At the r²SCAN+rVV10 level, rhombohedral ZnAsSe3 (R-3) shows an electron DOS mass of 0.54 mₑ, an electron effective mass in the lightest direction of 0.24 mₑ, an effective electron mass mn* in the direction of largest mass of 2.77 mₑ, an energy separation to the next conduction band at the CBM of 0.46 eV, a density of states effective mass of holes mdh of 4.04 mₑ and a mh* along the lightest direction of 0.57 mₑ.
According to r2SCAN meta-GGA, TlGa(BO3)2 (R-3) has an electron DOS mass of 0.59 mₑ, an electron effective mass in the lightest direction of 0.47 mₑ, an effective electron mass mn* in the direction of largest mass of 1.02 mₑ, an energy separation to the next conduction band at the CBM of 4.58 eV, a density of states effective mass of holes mdh of 7.81 mₑ and a mh* along the lightest direction of 1.43 mₑ.
According to r²SCAN+rVV10, trigonal magnesium antimonide has an electron DOS mass of 0.68 mₑ, an electron effective mass in the lightest direction of 0.22 mₑ, an effective electron mass mn* in the direction of largest mass of 0.28 mₑ, an energy separation to the next conduction band at the CBM of 4.06 eV, a density of states effective mass of holes mdh of 0.50 mₑ and a mh* along the lightest direction of 0.12 mₑ. Experimentally, it has a hole mass of 0.57 m_e (hexagonal, density-of-states).
At the r²SCAN+rVV10 level, rhombohedral CrAcS3 (R-3c) shows an electron DOS mass of 3.55 mₑ, an electron effective mass in the lightest direction of 0.59 mₑ, an effective electron mass mn* in the direction of largest mass of 0.86 mₑ, an energy separation to the next conduction band at the CBM of 0.42 eV, a density of states effective mass of holes mdh of 0.35 mₑ and a mh* along the lightest direction of 0.35 mₑ.
At the r²SCAN+rVV10 level, rhombohedral lithium hydrosulfide (R3m) shows an electron DOS mass of 0.73 mₑ, an electron effective mass in the lightest direction of 0.66 mₑ, an effective electron mass mn* in the direction of largest mass of 0.79 mₑ, an energy separation to the next conduction band at the CBM of 3.26 eV, a density of states effective mass of holes mdh of 5.29 mₑ and a mh* along the lightest direction of 1.05 mₑ.
At the r²SCAN+rVV10 level, AlSiS3 (C2/m) shows an electron DOS mass of 2.67 mₑ, an electron effective mass in the lightest direction of 0.35 mₑ, an effective electron mass mn* in the direction of largest mass of 1.89 mₑ, an energy separation to the next conduction band at the CBM of 0.16 eV, a density of states effective mass of holes mdh of 2.91 mₑ and a mh* along the lightest direction of 0.78 mₑ.
At the r2SCAN meta-GGA level, anti-Ruddlesden-Popper Sr4Sb2O (I4/mmm) shows an electron DOS mass of 0.32 mₑ, an electron effective mass in the lightest direction of 0.20 mₑ, an effective electron mass mn* in the direction of largest mass of 0.89 mₑ, an energy separation to the next conduction band at the CBM of 0.48 eV, a density of states effective mass of holes mdh of 1.04 mₑ and a mh* along the lightest direction of 0.37 mₑ.
According to r²SCAN+rVV10, CrI3 (P63/mcm) has an electron DOS mass of 3.20 mₑ, an electron effective mass in the lightest direction of 1.24 mₑ, an effective electron mass mn* in the direction of largest mass of 3.55 mₑ, an energy separation to the next conduction band at the CBM of 0.01 eV, a density of states effective mass of holes mdh of 1.83 mₑ and a mh* along the lightest direction of 1.17 mₑ.